Calculated properties

AlNb$_4$N$_5$ (P6$_3$/mmc), neutral aluminum vacancy (V$_{\mathrm{Al}}$) by DFT (r2SCAN) => change in total cell magnetization due to one vacancy 0.00 μB